Computed values

Calculations on GeCl3F3Si (space group C2/m) (at 1 GPa) with r2SCAN+rVV10+SOC yield a hole effective mass (harmonic mean over directions) of 1.474 m_0.

Calculations on BaTi<sub>2</sub>O<sub>5</sub> (space group Pnma, orthorhombic) (-0.8% strain applied along the [010] axis) with PBEsol yield a hole effective mass (harmonic mean over directions) of 8.612 m_0, an E<sub>strain</sub> of 0.468 meV atom⁻¹ and a uniaxial tensile stress (negative in compression) of -1.341 GPa.

Calculations on CdPbSeTe (space group P3m1) with LAK yield a hole effective mass (harmonic mean over directions) of 0.669 m_0.

With PBEsol, we obtain for K<sub>5</sub>AgO<sub>2</sub>Te (space group P4/mmm, tetragonal) a hole effective mass (harmonic mean over directions) of 1.796 m_0, a polycrystalline shear modulus in the Voigt-Reuss-Hill approximation of 11.22 GPa, an E<sub>VRH</sub> of 29.13 GPa, a C11 of 43.73 GPa, a C12 of 8.75 GPa and a C13 of 15.26 GPa.